First-principles data

monoclinic Ni<sub>2</sub>Te<sub>3</sub>Se (space group C2/m, #12)
functional: r2SCAN+rVV10
Fermi-level DOS including spin-orbit effects: 0.51 per eV per atom

amorphous Ag<sub>21</sub>Sb<sub>7</sub>S<sub>72</sub>
functional: r2SCAN+rVV10
remark: a learned potential made the glass
mass density ρ<sub>m</sub>: 3.94 g/cm^3

monoclinic NpPb<sub>2</sub>Cs<sub>3</sub>S<sub>6</sub> (space group C2/m, #12)
functional: r2SCAN+rVV10
electron effective mass m*: 9.90 m₀

rhombohedral Mg<sub>4</sub>Sr<sub>3</sub>ON<sub>4</sub> (space group R-3m, #166)
functional: hybrid DFT (HSE06)
computed energy band gap: 3.10 eV